DFT results

BaTe4Cl6 [P-1]
functional: r2SCAN+rVV10
chlorine 3p band centre (filled states only, valence band top at zero): -2.39 eV

Cs2SiAs2 [Ibam]
functional: r2SCAN+rVV10
electron effective mass for density of states calculations: 2.5 mₑ
effective density of states in the conduction band at 300 K: 9.9e+19 cm⁻³
CB1–CB2 separation: 0.00 eV
effective mass of holes: 0.81 mₑ
hole DOS effective mass: 0.90 mₑ
valence band effective density of states Nv at 300 K: 2.2e+19 cm⁻³

Mn2FeGa [P4/mmm]
functional: PBEsol+DMFT
maximum long-time d-shell magnetic moment in the paramagnetic phase: 2.080 μB
largest instantaneous d-shell magnetic moment: 2.738 μB

TiSn3S7Te [P3m1]
functional: vdW-DF3-opt2
computed Eg: 0.00 eV

Mg2Zn3S2Se3 [R3m]
functional: r2SCAN
wavenumber of the lowest-lying optical phonon at the Brillouin zone centre (negative if imaginary): 37.84 1/cm

Hf2SSe3 [P2/m]
functional: r2SCAN+D3(BJ)
electron effective mass: 0.49 mₑ

Sc12NbC7 [R-3]
functional: r2SCAN
nearest-neighbour Sc–C distance: 2.23 Å
nearest-neighbour Nb–C distance: 2.31 Å

MnRhAl2 [P4/mmm]
functional: r2SCAN
electronic density of states at the Fermi level N(EF): 0.36 per eV per atom

BaWF6 [Fm-3m], +2% uniaxial strain along [001], other dimensions held
functional: r2SCAN
wavenumber of the lowest-lying optical phonon at the Brillouin zone centre (negative if imaginary): 28.47 1/cm

VCr2Ru5 [Fmm2]
functional: r2SCAN
absolute value of the nuclear quadrupole coupling constant of chromium: 2.40 MHz
frequency of the uppermost Cr NQR line: 1.21 MHz

Ga2Sn2S5 [Pna2_1]
functional: PBE+D3
computed lowest direct bandgap: 1.56 eV

Hf (0001) in contact with LiYF4 (112) (scheelite structure)
functional: r2SCAN+rVV10 with HSE06 band edges
φBn: 3.28 eV

ZrTa2C2 [C2/c], (10-1) surface
functional: r2SCAN
work function φ: 4.08 eV

Hf6PdGa2 [P-62m], (10-10) surface, d_slab = 20.2 Å
functional: PBEsol
density of states within about 0.2 eV of the Fermi energy: 1.014 states/eV per atom

amorphous Co67Hf19Ni9Al5
functional: r2SCAN
remark: a learned potential made the glass
mass density ρm: 10.324 g/cm^3
energy of formation: -0.101 eV per atom

LuScCCl2 [P3m1]
functional: r2SCAN+rVV10
electron effective mass for density of states calculations: 1.7 mₑ
effective density of states in the conduction band at 300 K: 5.7e+19 cm⁻³
CB1–CB2 separation: 3.21 eV
effective mass of holes: 2.2 mₑ
hole DOS effective mass: 4.4 mₑ
valence band effective density of states Nv at 300 K: 2.3e+20 cm⁻³